r²SCAN + SOC run on KC6O3NH2Cl2 (No. 2), electrons in the conduction band (remark: The undoped crystal's own electrons and holes change the coefficient by 10 μV/K or more up to 10¹⁸ per cm³ at 900 K, and the second set's often at heavier doping and lower temperature too. Those values hang on the gap, and on giving electrons and holes the same relaxation time. r2SCAN usually makes a gap too narrow. HSE06 gives these bands a gap of 2.19 eV; The electrons are so heavy that they may hop rather than move in bands, which the calculation assumes) finished: thermopower S with 1e+18 carriers/cm³ at 300 K = -692 uV/K, thermopower S with 1e+19 carriers/cm³ at 300 K = -494 uV/K, thermopower S with 1e+20 carriers/cm³ at 300 K = -297 uV/K, thermopower S with 1e+21 carriers/cm³ at 300 K = -111 uV/K
r2SCAN meta-GGA run on Sr2Au7Bi (P-4m2) finished: ρλ figure of merit along the worst transport axis = 32.7 ×10⁻¹⁶ Ω m²
r²SCAN+U run on Ba3Fe2NpO9 (P-3m1) finished: E_above_hull = 0.0 meV per atom, crystallographic density Dx = 7.19 g cm⁻³
DFT (PBEsol) run on AuAgIn4 (P4/mmm), (101) surface, 3.8 Å film finished: surface energy per unit area = 0.60 J m⁻²
HSE06 hybrid DFT run on Mg2GeO4 (Imma), Mg on Ge's site finished: transition level ε(0/−1) measured from the VBM = 1.20 eV, transition level ε(0/−1) measured down from the CBM = 3.73 eV, transition level ε(−1/−2) measured from the VBM = 1.77 eV, transition level ε(−1/−2) measured down from the CBM = 3.16 eV
r2SCAN meta-GGA run on LaZnInS3 (No. 62) (remark: without LO-TO splitting) finished: top zone-centre optical mode = 330 cm⁻¹
r²SCAN+rVV10 run on Rb2SrPbSb2 (No. 72) finished: modulus of the antimony nuclear quadrupole coupling e²Qq/h = 244 MHz, highest nuclear quadrupole resonance frequency of antimony = 64.6 MHz
r2SCAN meta-GGA run on AgScSi2O6 (C2/c), at 600 K finished: lattice thermal conductivity (kL) = 2.0 W/m-K, monoisotopic lattice thermal conductivity = 2.0 W/m-K, phonon thermal conductivity for a grain size of 100 nm = 1.9 W/m-K, thermal diffusivity α (lattice only) = 0.64 mm²/s, ρc_v = 3.12 MJ/(m³ K), heat-capacity-weighted anharmonic linewidth (% of frequency) = 4.6
HSE06 hybrid DFT run on Ho3CuGeS7 (No. 173) (remark: 4f levels left out) finished: theoretical lowest direct bandgap = 2.81 eV
r²SCAN+rVV10 run on olivine-type Mg2SiO4(100) with a Sn(100) overlayer (remark: this method failed a lab check: a work of adhesion's change between two substrates) finished: interfacial work of separation = 0.56 J m⁻², interfacial work of adhesion (bounded above by 2γ of the metal) = 0.56 J m⁻², angle of contact = 93 degrees
r2SCAN meta-GGA run on LaCuHf2N4 (No. 63) finished: E_above_hull = 38 meV per atom, cohesion energy = 6.48 eV/atom, crystallographic density Dx = 10.08 g cm⁻³, E_form (SOC) = -1.509 eV/atom
r²SCAN with HSE06 band edges run on marcasite-type FeSe2 (Pnnm), interstitial H, in the growth that favours it most finished: formation energy in the +1 charge state with the Fermi level at the valence band maximum = 1.19 eV, formation energy in the 0 charge state with the Fermi level at the valence band maximum = 2.60 eV, formation energy in the -1 charge state with the Fermi level at the valence band maximum = 3.41 eV
DD-RSH-CAM run on HfSnSi2O7 (No. 5), O vacancy (VO), site 4c at 0.14 0.19 0.26 finished: transition level ε(+2/0) measured from the VBM = 2.67 eV, transition level ε(+2/0) measured down from the CBM = 2.52 eV, transition level ε(0/−1) measured from the VBM = 2.99 eV, transition level ε(0/−1) measured down from the CBM = 2.20 eV, transition level ε(−1/−2) measured from the VBM = 4.56 eV, transition level ε(−1/−2) measured down from the CBM = 0.63 eV
r²SCAN+rVV10 run on C13H23BN2 (P21) finished: me*[010] = 4.0 m0, effective electron mass at 16° to the ab-plane normal = 12 m0, electron effective mass along a direction 16° from [100] = 27 m0
r²SCAN+rVV10 run on Cu2RuO5 (P4mm) finished: EFG tensor eigenvalue Vzz for Cu = -6.72 ×10²¹ V/m², η of the EFG at Cu = 0.41, modulus of the copper nuclear quadrupole coupling e²Qq/h = 35.7 MHz, highest nuclear quadrupole resonance frequency of copper = 18.4 MHz, EFG tensor eigenvalue Vzz for Ru = 38.0 ×10²¹ V/m², η of the EFG at Ru = 0.00
r²SCAN+rVV10 with HSE06 band edges run on GeSeS (No. 14), Se self-interstitial (Se_i) finished: number of unpaired electrons in the +1 charge state = 1, number of unpaired electrons in the 0 charge state = 0.00
r²SCAN+U run on BaV8O16 (No. 2) finished: C11 = 283 GPa, C12 = 104 GPa, C13 = 83.1 GPa, C22 = 211 GPa, C23 = 119 GPa, C33 = 202 GPa
r²SCAN shifted to the HSE06 gap run on ordered Ba0.5Sr0.5Y2O4 (No. 26) finished: photon energy at which the direct absorption coefficient reaches 1 μm⁻¹ = 5.59 eV, theoretical absorption threshold measured from the band-gap energy = 0.61 eV, photon energy at which the direct absorption coefficient reaches 10 μm⁻¹ = 6.48 eV, 589 nm absorption coefficient due to k-conserving transitions = 0.00 per μm, ideal solar cell efficiency for a 0.5 μm thick absorber with direct absorption only = 0.0 %
r²SCAN+rVV10 with HSE06 band edges run on Ga2AsP(100) [zincblende (110)]/LuN(100) heterojunction finished: valence band offset of Ga2AsP with respect to LuN = -0.119 eV, conduction band offset of Ga2AsP with respect to LuN = 0.577 eV
r2SCAN meta-GGA run on LiSr2Co2N3 (C2/c) (remark: With all its spins parallel, the crystal lies 114 meV per spin above this order in r2SCAN, which is far less than in the model. So its spins don't follow the model, and none of these values can be relied on) finished: average spin moment ms per Co site including the moments it induces = 1.7 μB
r²SCAN+U run on Mn5O8 (C2/m) finished: distance between the nearest manganese and oxygen atoms = 1.87 Å
r2SCAN meta-GGA run on LaAu2Al3 (No. 191) finished: 3p-projected electron count per Al site in the occupied bands = 2.3, barycentre of the filled part of the Al 3p band referenced to the Fermi energy = -3.67 eV
r2SCAN meta-GGA run on ordered Hf0.5Zr0.5O2 (No. 7), complex formed by the O self-interstitial and a Si dopant on a Hf site (O_i–Si_Hf), an ordered alloy (remark: some electrons of Si_Hf–O_i(-4) may be the host's own; Si_Hf–O_i(-4) may not be converged) finished: metastable transition level ε(−3/−4) measured from the VBM = 4.27 eV
r2SCAN meta-GGA run on ordered Mg0.5Zn0.5O (No. 33), Mg 2p photoelectron line, reference: magnesium, in space group 194 finished: core-level-to-VBM binding energy difference = 47.62 eV, core-level shift = -1.88 eV, core-level shift in the initial-state approximation = -4.13 eV, final-state relaxation component of ΔBE = 2.24 eV
r2SCAN meta-GGA run on Nd2MgRuO6 (No. 14) (remark: 4f levels left out) finished: E_above_hull = 0.0 meV per atom, crystallographic density Dx = 7.01 g cm⁻³, total magnetic moment μ_tot excluding 4f electrons = 2 μB per formula unit
r2SCAN meta-GGA run on Ca2InGa2 (C2/m) finished: average atomic basin volume of calcium from Bader analysis = 15.8 Å³, average atomic basin volume of indium from Bader analysis = 30.2 Å³, average atomic basin volume of gallium from Bader analysis = 31.4 Å³
r2SCAN meta-GGA run on TiV2S4 (C2/m) finished: magnetization M = 0.00 Bohr magnetons per atom
OFR2 run on TaCu2 (Fd-3m) finished: density of electronic states g(E) within roughly 0.2 eV on either side of the Fermi level = 1.805 states/eV per atom
r²SCAN+rVV10 run on Tl2ReI2Br4 (No. 12) finished: E_above_hull = 1 meV per atom, cohesion energy = 3.00 eV/atom, crystallographic density Dx = 6.71 g cm⁻³, E_form (SOC) = -0.556 eV/atom
r2SCAN meta-GGA run on Ca5Sn2 (No. 72) finished: theoretical band gap = 0.00 eV
r2SCAN meta-GGA run on Sr3Ga3SbSi2O14 (P321) finished: bulk modulus K = 111 GPa
r2SCAN meta-GGA run on Cd5S2Se2Te (Imm2) finished: lowest q = 0 optical phonon frequency ν_opt (minus sign if imaginary) = 30.14 cm⁻¹, average lattice thermal conductivity at 300 K = 4.226 W/m-K, directionally averaged lattice thermal conductivity at 300 K without isotope scattering = 4.291 W/m-K